xenotime thulium phosphate by BLYP => unit cell volume 291.1 Å³, number of formula units Z 4, volume per atom 12.13 Å³
Ta3MoW2N6 in P3 by PET-OMat-S (machine-learned potential) => unit cell volume 134.6 Å³, number of atoms in the cell 12
In3GaP4 in I-42m by DFT (r2SCAN) => unit cell volume (16 atoms) 388.0 Å³
inverse spinel NiFe2O4 in Imma by DFT (r2SCAN) => unit cell volume (Z = 4) 286.2 Å³, volume per atom 10.22 Å³